Computed values

r2SCAN gives crystalline Mo3Ru on amorphous ZrO2 with 7 O/nm² between them (remark: a learned potential made the glass) a work function Φ of the detached electrode of 5.868 eV and an unrelaxed work of separation of 3.311 J m-2. r2SCAN predicts that largely disordered MgZr/HfO₂, with 4.5 interfacial O atoms per nm² (remark: a learned potential made the glass) has a work function Φ of the detached electrode of 3.572 eV. r2SCAN predicts that crystalline Ir₃Ni/Al₂O₃, with 4.5 interfacial O atoms per nm² (remark: a learned potential made the glass) has a work function Φ of the detached electrode of 6.030 eV and an unrelaxed work of separation of 1.421 J m-2. r2SCAN predicts that largely disordered Al₃Pb/HfO₂ (remark: a learned potential made the glass) has a work function Φ of the detached electrode of 4.097 eV and an unrelaxed work of separation of 1.510 J m-2.